Simulation summary

PET-OMAD-S (machine-learned potential) predicts that rhombohedral TiV2C2 [R-3m, #166] has an elastic constant C44 of 91.68 GPa, a Voigt-Reuss-Hill Poisson ratio ν_VRH of 0.277, a longitudinal sound speed in the polycrystalline material of 8.161 km/s, a transverse wave speed cT in a polycrystalline solid of 4.531 km/s and a Debye temperature from elastic constants of 690.0 K.

PET-OMAD-S+D3(BJ) (machine-learned potential) predicts that tetragonal CaZnSi2N4 [I-4, #82] has an elastic constant C44 of 113.0 GPa, a Voigt-Reuss-Hill Poisson ratio ν_VRH of 0.313, a longitudinal sound speed in the polycrystalline material of 7.821 km/s, a transverse wave speed cT in a polycrystalline solid of 4.079 km/s and a Debye temperature from elastic constants of 612.6 K.

MACE-MPA-0 (machine-learned potential) gives trigonal W2RuIr4Cu [P3m1, #156] an elastic constant C44 of 97.60 GPa, a Voigt-Reuss-Hill Poisson ratio ν_VRH of 0.320, a longitudinal sound speed in the polycrystalline material of 5.042 km/s, a transverse wave speed cT in a polycrystalline solid of 2.596 km/s and a Debye temperature from elastic constants of 355.0 K.

PET-OMAD-S (machine-learned potential) predicts that tetragonal YIrAl4Si2 [P4/mmm, #123] has an elastic constant C44 of 50.60 GPa, a Voigt-Reuss-Hill Poisson ratio ν_VRH of 0.307, a longitudinal sound speed in the polycrystalline material of 5.622 km/s, a transverse wave speed cT in a polycrystalline solid of 2.967 km/s and a Debye temperature from elastic constants of 380.6 K.

PBEsol gives tetragonal Hf2MnFeIr2Al2 [P-4m2, #115] an elastic constant C44 of 112.1 GPa, a Voigt-Reuss-Hill Poisson ratio ν_VRH of 0.297, a longitudinal sound speed in the polycrystalline material of 5.136 km/s, a transverse wave speed cT in a polycrystalline solid of 2.761 km/s and a Debye temperature from elastic constants of 376.9 K.

MACE-MPA-0 (machine-learned potential) predicts that V2GaC [P63/mmc] has an elastic constant C44 of 111.4 GPa, a Voigt-Reuss-Hill Poisson ratio ν_VRH of 0.271, a longitudinal sound speed in the polycrystalline material of 6.890 km/s, a transverse wave speed cT in a polycrystalline solid of 3.863 km/s and a Debye temperature from elastic constants of 559.7 K.